Computed values

When BaTi2GaO6 (space group Cm) is calculated with SevenNet-l3i5 (machine-learned potential), the conventional cell volume (Z = 2) is 238.1 Å³.
When CaRh4As12 (space group Im-3) is calculated with DFT (r2SCAN), the volume of the unit cell (Z = 2) is 632.4 Å³.
When Pt5Ag (space group P4/mmm) is calculated with DFT (r2SCAN), the unit cell volume (Z = 1) is 93.48 Å³ and the volume per atom is 15.58 Å³.
We ran DFT (r2SCAN) on BaGa2GeSe6 (space group P1) and found that its volume of the unit cell (Z = 1) is 273.2 Å³.
We ran DFT (r2SCAN) on Sr2ZnIn2 (space group Amm2) and found that its unit cell volume (Z = 2) is 299.5 Å³.
We ran DFT-PBEsol on LaNi2Al2 (space group P4/nmm) and found that its cell volume V is 171.8 Å³ and its number of atoms in the cell is 10.
When B2NP (space group Pmn21) is calculated with GFN1-xTB (tight binding), the cell volume V is 70.50 Å³, the number of atoms in the cell is 8 and the volume per atom is 8.813 Å³.
We ran PET-MAD-S 1.6 (machine-learned potential) on Zr2Ti4MoN7 (space group C2/m) and found that its conventional cell volume (28 atoms) is 291.1 Å³ and its volume per atom is 10.40 Å³.
We ran DFT (r2SCAN) on ScGaO3 (space group P63cm) and found that its conventional cell volume (30 atoms) is 326.7 Å³.
When Cu3SbTe4 (space group I-42m) is calculated with HSE06+D3, the unit cell volume is 424.3 Å³ and the number of formula units Z is 2.
When KNiAsO4·H2O (space group Pmn21) is calculated with r2SCAN+U, the unit cell volume (20 atoms) is 229.6 Å³.
When Ga6PAs5 (space group P3m1) is calculated with DFT-PBEsol, the unit cell volume is 266.6 Å³, the number of atoms in the cell is 12 and the volume per atom is 22.21 Å³.
When molybdic anhydride (MoO3) (space group Pm) is calculated with r2SCAN+rVV10, the volume of the unit cell is 213.6 Å³, the number of formula units Z is 4 and the volume per atom is 13.35 Å³.
We ran DFT (r2SCAN) on Rb4SrF6 (space group R-3c) and found that its cell volume (hexagonal axes) is 1410 Å³ and its number of atoms in the cell is 66.
When CuGeO2 (space group P4/nmm) is calculated with rev-vdW-DF2, the conventional cell volume is 107.2 Å³ and the number of formula units Z is 2.
We ran Stillinger-Weber (force field) on ordered Zn0.75Hg0.25S (space group P-43m) and found that its unit cell volume is 169.3 Å³ and its number of atoms in the cell is 8.
When Rh3Cu2Sb (space group P-3m1) is calculated with DFT (r2SCAN), the unit cell volume is 84.00 Å³ and the number of formula units Z is 1.
When B2 ruthenium monoaluminide (space group Pm-3m) is calculated with vdW-DF3-opt1, the volume of the unit cell is 26.75 Å³, the number of formula units Z is 1 and the volume per atom is 13.37 Å³.
When TiPd9Sb2 (space group P4/mmm) is calculated with DFT (r2SCAN), the volume of the unit cell is 189.0 Å³ and the number of atoms in the cell is 12.
When RbSi2O4(OH) (space group C2/m) is calculated with DFT (r2SCAN), the unit cell volume (72 atoms) is 1060 Å³ and the volume per atom is 14.72 Å³.
We ran r2SCAN+D3(BJ) on AsFCl2 (space group Cm) (remark: doubtful: it relaxed to a cell whose proportions differ from the given one's by over 8%) and found that its cell volume (8 atoms) is 204.8 Å³ and its volume per atom is 25.60 Å³.
When NbSiC2 (space group P3m1) is calculated with SevenNet-l3i5 (machine-learned potential), the conventional cell volume is 199.1 Å³ and the number of formula units Z is 4.
When ZrAu (space group P4/nmm) is calculated with MACE-MPA-0 (machine-learned potential), the conventional cell volume (Z = 2) is 79.40 Å³.
We ran DFT (LDA) on ZnGeO2 (space group Cmc21) and found that its cell volume V is 179.4 Å³ and its number of formula units Z is 4.
When NiAg (space group R-3m) is calculated with DFT-PBEsol, the unit cell volume (hexagonal axes, Z = 3) is 81.38 Å³ and the volume per atom is 13.56 Å³.
When MgNiS4 (space group P21/c) is calculated with DFT (r2SCAN), the cell volume V (Z = 2) is 205.7 Å³ and the volume per atom is 17.14 Å³.
When LaY2Pd2Al7 (space group R-3m) is calculated with DFT (r2SCAN), the unit cell volume (hexagonal axes) is 697.3 Å³ and the number of atoms in the cell is 36.
We ran PET-OMat-S (machine-learned potential) on ordered GeS0.25Se0.5Te0.25 (space group Cm) and found that its volume of the unit cell is 392.0 Å³ and its number of atoms in the cell is 16.
We ran hybrid DFT (HSE06) on NbAuLi (space group Cmme) and found that its cell volume is 202.8 Å³, its number of formula units Z is 4 and its volume per atom is 16.90 Å³.
When ordered Ga0.5Al0.5P0.25As0.75 (space group Pmm2) is calculated with GAM, the volume of the conventional unit cell (8 atoms) is 186.7 Å³.
We ran DFT (r2SCAN) on Au2Al2Bi (space group I4/mmm) and found that its unit cell volume (10 atoms) is 200.8 Å³.
We ran DFT (r2SCAN) on ZrZnSn2 (space group P4/mmm) and found that its unit cell volume is 84.38 Å³, its number of atoms in the cell is 4 and its volume per atom is 21.09 Å³.